| Formula | Symmetry | Case | Functional | Remark | Result | measured |
|---|---|---|---|---|---|---|
| hexagonal ScSb | P6₃/mmc | at 0.5 GPa | r2SCAN | - | near-Fermi-level density of states (DOS, window half-width ≈ 0.2 eV) 0.189 states/eV per atom; average vF 4.950 10⁵ m/s; Drude ħω_p (rms average over x, y and z) 2.270 eV; Drude ħω_p (ab-plane component) 2.400 eV; unscreened plasma frequency along c 1.985 eV; direction-averaged ρλ 55.64 10⁻¹⁶ Ω m² | - |
| trigonal TiV₂WN₄ | P3m1 | - | PBEsol+DMFT | - | largest paramagnetic-state d-shell local moment at long times 0.140 Bohr magnetons; max. instantaneous d moment 1.692 Bohr magnetons; quasiparticle mass renormalization 1.192 | - |
| CuAu4Zn5 | P4/mmm | - | r2SCAN | - | width of the photon-energy range with hyperbolic dispersion 0.00 eV; mean imaginary dielectric constant ε₂ due to interband transitions at wavelengths of 800 to 2500 nm 23 | - |
| monoclinic BaGdCl₅ | C2/c | - | r²SCAN+rVV10 | - | Ba RMS displacement per axis at 298 K 0.124 Å; Gd RMS displacement per axis at 298 K 0.099 Å; Cl RMS displacement per axis at 298 K 0.123 Å | - |
| InSb | - | cobalt incorporated on the indium sublattice (Co_In) | r²SCAN+rVV10 with HSE06 band edges | further charges may be stable | unpaired-spin count for q = -1 3 | - |
| triclinic C₁₂H₈N₂Te₄ | P1̄ | - | r2SCAN | - | near-Fermi-level density of states (DOS, window half-width ≈ 0.4 eV) 0.086 states/eV per atom | - |
| hexagonal C₃H₃InO₆ | P6₃ | - | r²SCAN+rVV10 shifted to the HSE06 gap | - | direct-transition absorption onset at α = 1 × 10⁴ cm⁻¹ 6.91 eV; computed onset–gap separation (E_onset − E_gap) 0.11 eV; direct-transition absorption onset at α = 10 × 10⁴ cm⁻¹ 7.19 eV; coefficient of direct absorption for 589 nm light 0.00 per μm; ideal solar cell efficiency η (thickness L = 0.5 μm, direct absorption) 0.0 % | - |
| cubic Cs₂SiI₆ | Fm3̄m | interstitial hydrogen (Hᵢ) | the study of a defect (r²SCAN, against HSE06's band edges, with one trapped carrier's self-interaction removed) | - | ΔHf of the defect at EF = E_VBM + Eg/2 in its most favorable growth limit 0.82 eV | - |
| K4Ge(P2S6)2 | C2/c | - | r²SCAN+rVV10 | - | G 8.6 GPa; Young's modulus (Y) 21.8 GPa; transverse contraction ratio 0.27; density ρ 2.30 g/cm³; modulus of hydrostatic compression 15.4 GPa; universal elastic anisotropy index 0.67 | K4Ge(P2S6)2 (monoclinic): density = 2.251 g/cm³ (single crystal, calculated from X-ray cell) |
| monoclinic SrSeO₃ | P2₁/m | lithium incorporated on the strontium sublattice (Li_Sr), in the growth that favours it most | r²SCAN with HSE06 band edges | further charges may be stable | formation energy for EF in the middle of the band gap 0.46 eV | - |
| cubic V₇Ru | Im3̄m | neutral antisite vanadium on the ruthenium sublattice, 32-atom cell | r2SCAN | - | mean radial shift ⟨Δr⟩ of the defect's first neighbours (negative if inward) 0.008 Å; largest host-atom relaxation distance 0.043 Å | - |
| MgPd2Al5 | Immm | - | r2SCAN | - | mean net atomic charge of Mg from Bader analysis 1.56 e; mean net atomic charge of Pd from Bader analysis -3.56 e; mean net atomic charge of Al from Bader analysis 1.11 e | - |
| trigonal NaVTeO₆ | P3̄1c | - | r²SCAN shifted to the HSE06 gap | - | ordinary index no at 589 nm (E ⊥ c) 2.32; real part of the refractive index for E ∥ c at 589 nm 2.06 | - |
| orthorhombic CuPdSbS₃ | P2₁2₁2₁ | gadolinium incorporated on the palladium sublattice (Gd_Pd), in the growth that favours it most | r²SCAN with HSE06 band edges | further charges may be stable | formation energy for EF in the middle of the band gap 1.88 eV | - |
| triclinic CaGe₂O₅ | - | Ca–Ge antisite pair, charge: 0 | r2SCAN | - | antisite pair formation energy (nearby sites) 4.72 eV | - |
| AlVTe2O8 | P21/c | - | r²SCAN+rVV10 | - | ⟨V_Bader⟩(Al) 3.3 Å3; ⟨V_Bader⟩(V) 7.2 Å3; ⟨V_Bader⟩(Te) 16.5 Å3; ⟨V_Bader⟩(O) 13.6 Å3 | - |
| rhombohedral ZnGaAsS | R3m | - | r2SCAN | - | κL along the highest-κ direction at 300 K (r2SCAN, BTE) 20.40 W/mK | - |
| trigonal KPaPd₂Sb₂ | P3̄m1 | - | r²SCAN+rVV10 | - | modulus of the palladium nuclear quadrupole coupling e²Qq/h 162 MHz; highest zero-field quadrupole resonance frequency of the Pd nuclei 48.5 MHz; electric field gradient Vzz at Sb -9.38 ×10²¹ V/m²; ηQ(Sb) 0.00; modulus of the antimony nuclear quadrupole coupling e²Qq/h 123 MHz; highest zero-field quadrupole resonance frequency of the Sb nuclei 37.0 MHz | - |
| orthorhombic Ga₂AlP₃ | C222₁ | - | AM05 | doubtful: it includes the strain energy of another functional's geometry | E_form -0.45 eV/atom | - |
| trigonal NaRhS₂ | P3̄m1 | - | LDA | - | computed Eg^dir 0.896 eV | - |
| tetragonal Sc₂HfTaRu₄ | P4/mmm | - | r2SCAN | - | r2SCAN electron-phonon resistivity at 300 K in the lowest-resistivity direction 4.30 μΩ cm; resistivity anisotropy ρ_max/ρ_min (r2SCAN) 1.03; electrical resistivity due to phonon scattering at 77 K, calculated with Ziman's formula and the r2SCAN functional 0.61 μΩ cm; temperature coefficient of the phonon-limited resistivity at 300 K in r2SCAN 0.369 % per K; Drude mean free time of electrons at 300 K from the r2SCAN functional 45.5 fs; r2SCAN plasma frequency 4.98 eV | - |
| GePb2Si2C4Sn | P1 | +0.5% uniaxial strain along [001] | PBEsol | - | E_strain 0.251 meV/atom; uniaxial normal stress (compression negative) 1.002 GPa | - |
| rhombohedral Ir₃Zn₂ | R3̄m | - | r2SCAN | - | Ir-5d N(EF) per eV per Ir atom 0.62; Zn-3d N(EF) per eV per Zn atom 0.013 | - |
| MgAu2Zn | P4/mmm | - | r2SCAN | - | Au 5d orbital occupancy per atom 9.8; barycentre of the filled part of the Au 5d band referenced to the Fermi energy -5.12 eV; Zn 3d orbital occupancy per atom 10; barycentre of the filled part of the Zn 3d band referenced to the Fermi energy -7.76 eV | - |